When Cd2Zn2SSe3 (No. 38) is calculated with PET-MAD-S 1.6 (machine-learned potential), the heat of formation is -0.82 eV/atom.
When zincblende HgTe (+2% uniaxial deformation along [111]) is calculated with rev-vdW-DF2, the lowest Γ-point phonon frequency excluding acoustic modes (imaginary reported as negative) is 100.7 cm^-1.
We ran HSE06 on B substituting for Si at the TiSi(001)/Si(111) interface (1.95·10¹⁴ at./cm²) (remark: another sort of site lies lower; a lone dopant may differ; an idealized interface; the same calculation in r2SCAN failed its lab check) and found that its electron SBH is 0.86 eV and its hole barrier height is 0.29 eV.
When C12H17KO (No. 4) is calculated with r2SCAN+rVV10, the heat of formation is -0.23 eV/atom.
We ran r2SCAN+rVV10 on the niobium chromium germanide NbCrGe (No. 189) (spin-unpolarized) and found that its atomic volume is 14.5 Å³ per atom.
We ran r²SCAN on intermetallic MgNi3Sn2 (No. 191) and found that its minimum nickel–tin bond distance d_min is 2.54 Å and its minimum magnesium–tin bond distance d_min is 3.10 Å.
We ran PBEsol on the aluminum sulfide AlS (No. 58) and found that its ρ_calc is 2.171 g/cm^3, its average nearest-neighbor distance is 2.298 Å, its a is 5.380 Å, its b is 9.328 Å, its lattice constant c is 3.599 Å and its mean distance d_avg of the 4 nearest atoms from the Al site is 2.376 Å.
When intermetallic PdNi5 (No. 65) is calculated with MACE-MPA-0 (machine-learned potential), the lowest Γ-point phonon frequency excluding acoustic modes (imaginary reported as negative) is 142.8 cm^-1.
When electrons in lutetium bismuth oxide LuBiO3 (No. 62) is calculated with r2SCAN + SOC, the max. power factor/τ (T = 300 K) is 16 ×10¹⁰ W/(m K² s), the max. power factor/τ (T = 600 K) is 30 ×10¹⁰ W/(m K² s) and the max. power factor/τ (T = 900 K) is 36 ×10¹⁰ W/(m K² s).
We ran MS2 on SrGaSiH (No. 156) ((10-10) biaxial strain, ε = +2.4%) (remark: doubtful) and found that its hole effective mass (harmonic mean over directions) is 0.251 m_0.
We ran r²SCAN on HfTiON2 (I4mm) and found that its conduction-band density-of-states effective mass is 1.4 m_0, its effective density of states at the conduction band edge at 300 K is 3.9e+19 cm⁻³, its energy distance from the lowest conduction band to the next is 2.17 eV, its hole effective mass is 0.63 m_0, its valence band DOS mass is 4.0 m_0 and its valence-band effective DOS at 300 K is 2e+20 cm⁻³.
We ran r2SCAN+rVV10 on amorphous Bi50Ta50 oxide (remark: a learned potential made the glass) and found that its elastic modulus is 66.5 GPa, its average number of nearest neighbors per cation is 5.68, its mean bond length ⟨d⟩ is 2.151 Å and its energy of formation is -2.34 eV/atom.
When the (11-20) surface of CoGaCr2O6 (R3) (ending in O over 2 O, from the bulk band edges) is calculated with HSE06, the surface electron affinity is 3.89 eV.
We ran r2SCAN+U on the thallium cadmium nickel fluoride Tl3Cd2NiF9 (No. 164) and found that its Ni 3d electron count per atom (filled states) is 8.1, its Ni 3d-band center vs. VBM (occupied states) is -1.59 eV, its F 2p electron count per atom (filled states) is 5.7 and its F 2p-band center vs. VBM (occupied states) is -2.57 eV.
We ran r²SCAN on the calcium gallium silicide CaGaSi (No. 194) and found that its average Bader charge of Ca is 1.37 e, its average Bader charge of Ga is -0.46 e and its average Bader charge of Si is -0.92 e.
When the tin sulfide Sn2S3 (No. 11) is calculated with r2SCAN+rVV10, the χ (monolayer) is 4.61 eV, the overall nucleus-to-nucleus thickness of the 2D sheet is 3.80 Å, the interlayer distance in the bulk crystal is 6.08 Å and the closest atomic contact between neighboring layers is 3.24 Å.